Calculated properties

At the DFT (r2SCAN) level, CoPt5Zn4 (P4/mmm) shows a Co-site Vzz of -6.05 ×10²¹ V/m², a Co quadrupolar asymmetry parameter ηQ of 0.00, a magnitude of CQ(Co) of 61.5 MHz and a highest ν_NQR(Co) of 13.2 MHz.
At the DFT (r2SCAN) level, Ag3Zn (I4/mmm) shows a Zn-site Vzz of -0.29 ×10²¹ V/m², a Zn quadrupolar asymmetry parameter ηQ of 0.00, a magnitude of CQ(Zn) of 0.848 MHz and a highest ν_NQR(Zn) of 0.254 MHz.
At the DFT (r2SCAN) level, PtCuGa4 (P4/mmm) shows a Cu-site Vzz of 0.23 ×10²¹ V/m², a Cu quadrupolar asymmetry parameter ηQ of 0.00, a magnitude of CQ(Cu) of 1.22 MHz, a highest ν_NQR(Cu) of 0.610 MHz, a Ga-site Vzz of 1.69 ×10²¹ V/m² and a Ga quadrupolar asymmetry parameter ηQ of 0.32.
At the DFT (r2SCAN) level, SrSc2Ga4 (Immm) shows a Sr-site Vzz of 1.93 ×10²¹ V/m², a Sr quadrupolar asymmetry parameter ηQ of 0.94, a magnitude of CQ(Sr) of 14.2 MHz, a highest ν_NQR(Sr) of 2.19 MHz, a Sc-site Vzz of -1.58 ×10²¹ V/m² and a Sc quadrupolar asymmetry parameter ηQ of 0.16.
According to DFT (r2SCAN), MnFeAlB2 (Amm2) has a Mn-site Vzz of -1.34 ×10²¹ V/m², a Mn quadrupolar asymmetry parameter ηQ of 0.64, a magnitude of CQ(Mn) of 10.7 MHz, a highest ν_NQR(Mn) of 2.99 MHz, a Fe-site Vzz of -0.64 ×10²¹ V/m² and a Fe quadrupolar asymmetry parameter ηQ of 0.44.
According to DFT (r2SCAN), Ag4BiF10 (I4/m) has an Ag-site Vzz of -16.5 ×10²¹ V/m², an Ag quadrupolar asymmetry parameter ηQ of 0.26, a Bi-site Vzz of -1.93 ×10²¹ V/m², a Bi quadrupolar asymmetry parameter ηQ of 0.00, a magnitude of CQ(Bi) of 19.7 MHz and a highest ν_NQR(Bi) of 3.28 MHz.
At the DFT (r2SCAN) level, HfZr2Cu3Al3 (Amm2) shows a Hf-site Vzz of -21.5 ×10²¹ V/m², a Hf quadrupolar asymmetry parameter ηQ of 0.49, a magnitude of CQ(Hf) of 1754 MHz, a highest ν_NQR(Hf) of 366 MHz, a Zr-site Vzz of -8.77 ×10²¹ V/m² and a Zr quadrupolar asymmetry parameter ηQ of 0.63.
According to DFT (r2SCAN), Ca2FeSn2 (C2/m) has a Fe-site Vzz of 2.27 ×10²¹ V/m² and a Fe quadrupolar asymmetry parameter ηQ of 0.71.
At the DFT (r2SCAN) level, RhSBr (F-43m) shows a Rh-site Vzz of -3.71 ×10²¹ V/m², a Rh quadrupolar asymmetry parameter ηQ of 0.00, a S-site Vzz of -5.60 ×10²¹ V/m², a S quadrupolar asymmetry parameter ηQ of 0.00, a magnitude of CQ(S) of 9.40 MHz and a highest ν_NQR(S) of 4.70 MHz.
At the r2SCAN+rVV10 level, Mn(C3H6O)2(SCN)2 (P-1) shows a N-site Vzz of -3.08 ×10²¹ V/m², a N quadrupolar asymmetry parameter ηQ of 0.24, a magnitude of CQ(N) of 1.52 MHz, a highest ν_NQR(N) of 1.23 MHz, a Mn-site Vzz of -8.13 ×10²¹ V/m² and a Mn quadrupolar asymmetry parameter ηQ of 0.40.
According to DFT (r2SCAN), Nb12RhAu3 (Pmmm) has a Rh-site Vzz of -0.36 ×10²¹ V/m² and a Rh quadrupolar asymmetry parameter ηQ of 0.04.
At the r2SCAN+rVV10 level, Zr3NbTe8 (R-3m) shows a Zr-site Vzz of -5.43 ×10²¹ V/m², a Zr quadrupolar asymmetry parameter ηQ of 0.34, a magnitude of CQ(Zr) of 23.1 MHz, a highest ν_NQR(Zr) of 6.78 MHz, a Nb-site Vzz of -6.04 ×10²¹ V/m² and a Nb quadrupolar asymmetry parameter ηQ of 0.00.
According to DFT (r2SCAN), Ti2BiS (R-3m) has a Ti-site Vzz of -0.40 ×10²¹ V/m², a Ti quadrupolar asymmetry parameter ηQ of 0.00, a magnitude of CQ(Ti) of 2.38 MHz, a highest ν_NQR(Ti) of 0.510 MHz, a Bi-site Vzz of -31.1 ×10²¹ V/m² and a Bi quadrupolar asymmetry parameter ηQ of 0.00.
According to DFT (r2SCAN), CePdP (P6_3/mmc) has a P-site Vzz of -3.55 ×10²¹ V/m² and a P quadrupolar asymmetry parameter ηQ of 0.00.
At the DFT (r2SCAN) level, LaRh2Si2 (I4/mmm) shows a Si-site Vzz of 2.08 ×10²¹ V/m² and a Si quadrupolar asymmetry parameter ηQ of 0.00.
At the DFT (r2SCAN) level, NiRh2Te4 (C2/m) shows a Ni-site Vzz of -5.13 ×10²¹ V/m², a Ni quadrupolar asymmetry parameter ηQ of 0.41, a magnitude of CQ(Ni) of 20.1 MHz, a highest ν_NQR(Ni) of 10.3 MHz, a Rh-site Vzz of 1.82 ×10²¹ V/m² and a Rh quadrupolar asymmetry parameter ηQ of 0.04.
According to DFT (r2SCAN), EuOsIrSi2 (I-4m2) has a Eu-site Vzz of -15.4 ×10²¹ V/m², a Eu quadrupolar asymmetry parameter ηQ of 0.00, a magnitude of CQ(Eu) of 336 MHz, a highest ν_NQR(Eu) of 101 MHz, a Si-site Vzz of 2.17 ×10²¹ V/m² and a Si quadrupolar asymmetry parameter ηQ of 0.80.
According to r2SCAN+rVV10, Ba2MnS4 (Pnma) has a Mn-site Vzz of -4.07 ×10²¹ V/m², a Mn quadrupolar asymmetry parameter ηQ of 0.57, a magnitude of CQ(Mn) of 32.5 MHz and a highest ν_NQR(Mn) of 9.23 MHz.
According to DFT (r2SCAN), YScZn2 (P4/mmm) has an Y-site Vzz of -3.20 ×10²¹ V/m², an Y quadrupolar asymmetry parameter ηQ of 0.00, a Sc-site Vzz of 1.36 ×10²¹ V/m², a Sc quadrupolar asymmetry parameter ηQ of 0.00, a magnitude of CQ(Sc) of 7.24 MHz and a highest ν_NQR(Sc) of 1.55 MHz.
According to r2SCAN+U, CaFe2O4 (I4_1/amd) has an O-site Vzz of -4.31 ×10²¹ V/m², an O quadrupolar asymmetry parameter ηQ of 0.11, a magnitude of CQ(O) of 2.67 MHz and a highest ν_NQR(O) of 0.799 MHz.
At the DFT (r2SCAN) level, Fe3GeC (C2/c) shows a Ge-site Vzz of -5.07 ×10²¹ V/m², a Ge quadrupolar asymmetry parameter ηQ of 0.64, a magnitude of CQ(Ge) of 24.0 MHz, a highest ν_NQR(Ge) of 3.87 MHz, a C-site Vzz of -0.30 ×10²¹ V/m² and a C quadrupolar asymmetry parameter ηQ of 0.34.
At the DFT (r2SCAN) level, LaYPtCu (Amm2) shows a Cu-site Vzz of 4.89 ×10²¹ V/m², a Cu quadrupolar asymmetry parameter ηQ of 0.14, a magnitude of CQ(Cu) of 26.0 MHz and a highest ν_NQR(Cu) of 13.0 MHz.
At the DFT (r2SCAN) level, YAuIn3 (I4mm) shows an Y-site Vzz of 5.91 ×10²¹ V/m² and an Y quadrupolar asymmetry parameter ηQ of 0.00.
According to DFT (r2SCAN), Sc3Zn7Ga2 (R-3m) has a Ga-site Vzz of -3.83 ×10²¹ V/m², a Ga quadrupolar asymmetry parameter ηQ of 0.03, a magnitude of CQ(Ga) of 15.8 MHz and a highest ν_NQR(Ga) of 7.91 MHz.
According to r2SCAN+rVV10, CrPSeS3 (C2/m) has a Se-site Vzz of 33.5 ×10²¹ V/m² and a Se quadrupolar asymmetry parameter ηQ of 0.08.
According to DFT (r2SCAN), HoTaO4 (P2/c) has a Ta-site Vzz of -30.2 ×10²¹ V/m², a Ta quadrupolar asymmetry parameter ηQ of 0.21, a magnitude of CQ(Ta) of 2318 MHz and a highest ν_NQR(Ta) of 495 MHz.
At the DFT (r2SCAN) level, LaNiAl3 (Pnma) shows a La-site Vzz of 11.5 ×10²¹ V/m², a La quadrupolar asymmetry parameter ηQ of 0.50, a magnitude of CQ(La) of 57.1 MHz, a highest ν_NQR(La) of 11.9 MHz, a Ni-site Vzz of 2.18 ×10²¹ V/m² and a Ni quadrupolar asymmetry parameter ηQ of 0.12.
At the r2SCAN+rVV10 level, CuAsSe2 (Pnma) shows a Cu-site Vzz of -1.01 ×10²¹ V/m², a Cu quadrupolar asymmetry parameter ηQ of 0.25, a magnitude of CQ(Cu) of 5.36 MHz, a highest ν_NQR(Cu) of 2.71 MHz, an As-site Vzz of -14.6 ×10²¹ V/m² and an As quadrupolar asymmetry parameter ηQ of 0.04.
At the DFT (r2SCAN) level, Ca3Hf2TaN6 (C2/m) shows a Hf-site Vzz of 6.30 ×10²¹ V/m², a Hf quadrupolar asymmetry parameter ηQ of 0.20, a magnitude of CQ(Hf) of 514 MHz, a highest ν_NQR(Hf) of 110 MHz, a Ta-site Vzz of -9.51 ×10²¹ V/m² and a Ta quadrupolar asymmetry parameter ηQ of 0.07.
According to DFT (r2SCAN), Mg2Hf4CN (P-3m1) has a Mg-site Vzz of -2.48 ×10²¹ V/m², a Mg quadrupolar asymmetry parameter ηQ of 0.00, a magnitude of CQ(Mg) of 11.9 MHz, a highest ν_NQR(Mg) of 3.57 MHz, a C-site Vzz of 0.30 ×10²¹ V/m² and a C quadrupolar asymmetry parameter ηQ of 0.00.
According to r2SCAN+rVV10, KLiPb2Br6 (R3) has a K-site Vzz of 0.72 ×10²¹ V/m², a K quadrupolar asymmetry parameter ηQ of 0.00, a magnitude of CQ(K) of 1.05 MHz, a highest ν_NQR(K) of 0.524 MHz and a Li-site Vzz of 0.00 ×10²¹ V/m².
According to DFT (r2SCAN), CaSF (Cmce) has a Ca-site Vzz of -1.09 ×10²¹ V/m², a Ca quadrupolar asymmetry parameter ηQ of 0.21, a magnitude of CQ(Ca) of 1.07 MHz, a highest ν_NQR(Ca) of 0.229 MHz, a S-site Vzz of 25.9 ×10²¹ V/m² and a S quadrupolar asymmetry parameter ηQ of 0.02.